Calculated properties

Q: What does BEEF-vdW, on RPBE's structures give for the (112) facet of Nb2 Pd1 Sn1 [Immm]?
A: The BEEF-vdW carbon adsorption energy E<sub>ads</sub> is 2.03 eV, the BEEF-vdW adsorption energy of CH<sub>3</sub> is 0.20 eV and the ΔΔE_ads(C − CH<sub>3</sub>) from DFT with BEEF-vdW is 1.83 eV.